Simulation summary

| Crystal | Space group | Method | Remark | Result |
|---|---|---|---|---|
| amorphous 39.7La2O3–19Ta2O5–33.3HfO2–7.9ZrO2 (mol%) | - | r²SCAN | a learned potential made the glass | static dielectric constant 21.0 |
| IrCu2Al3 | P-3m1, no. 164 | r²SCAN | - | resistivity times mean free path, ρλ (along c) 14.52 10⁻¹⁶ Ω m² |